Calculated properties

Pa2N2Po (I4/mmm, No. 139) | r2SCAN | magnetisation 0.23 T | spin polarisation at Fermi level 100 %
Rb2TeCl4Br2 (I4/mmm), -1.6% uniaxial strain along [110] | r2SCAN | hole mass (harmonic mean over directions) 1.360 m_e | energy relative to the unstrained cell 0.457 meV/atom | uniaxial stress, positive in tension -0.233 GPa
B2PSb (Pmc2_1, No. 26) | PBEsol | volume 14 Å³/atom
NaPbMnCl6 (C2) | r2SCAN+U+rVV10 | magnetisation 0.20 T
Bi4GeTe7 (P-3m1), (0001) surface, ending in Te over Bi, Te and Ge, from the bulk band edges | r2SCAN+rVV10 | surface electron affinity 4.3 eV
La5As4S (I4/mmm, No. 139) | r2SCAN+rVV10 | shear modulus 44.8 GPa | Young's modulus 112 GPa | Poisson ratio 0.25 | density 5.95 g/cm³ | hydrostatic bulk modulus 74.5 GPa | universal anisotropy index 0.97
Ti3Si (I-4), u: 5.1, double counting: fixed, bands: pbesol, kelvin: 600 | PBEsol+DMFT at 600 K with U = 5.1 eV and a fixed double counting | magnetic ions' share of the states at the poorer edge of the gap by DMFT, taken as 0 if there is no gap or a wide band sets it 0.00 %
Tl(0001) coating on MgWO4(−111) | r2SCAN+rVV10 (remark: this method failed a lab check: a work of adhesion's change between two substrates) | work of separation 0.40 J/m² | work of adhesion (at most twice the metal's surface energy) 0.40 J/m² | contact angle 99 degrees
Sc6CoP2 (P-62m, No. 189) | r2SCAN | mean Bader charge (Sc) 1.29 e | mean Bader charge (Co) -3.28 e | mean Bader charge (P) -2.23 e
InTiSe2 (R3m, No. 160) | r2SCAN | colour CIELAB (L*) 65 | colour CIELAB (a*) 3 | colour CIELAB (b*) 1 | colour CIELAB (C*) 4
BiSc6Se2S3 (C2/m, No. 12) | r2SCAN | interband ε2 (0.5 eV) 58 | interband ε2 (0.75 eV) 24 | interband ε2 (1 eV) 11 | interband ε2 (1.25 eV) 12 | interband ε2 (1.5 eV) 16 | interband ε2 (2 eV) 9.5
V2O3 (P-1) | r2SCAN+U | energy above hull 62 meV/atom | density 4.65 g/cm³ [experiment: V2O3 (R-3c): density 4.87 g/cm³ (293 K)]
Ag2NiGeSe4 (I-4, No. 82), (110)-layered antiferromagnetic order | LDA (remark: doubtful: it includes the strain energy of another functional's geometry) | energy relative to the ferromagnetic start -8.89 meV per Ni atom
HfS2Br2 (C2/m, No. 12) | SCAN+rVV10 | electron effective mass 1.34 m_e
NdNi2Sb2 (I4/mmm, No. 139) | r2SCAN | nearest neighbours (Ni–Sb) 2.48 Å | nearest neighbours (Nd–Sb) 3.39 Å
CuZn(OH)3Cl (P21/m) | r2SCAN+U+rVV10 | Neel temperature 3.6 K | mean field temperature 5.9 K | Curie Weiss temperature 0.85 K | magnon bandwidth 4.8 meV | fastest magnon speed 1.1 km/s | slowest magnon speed 0.24 km/s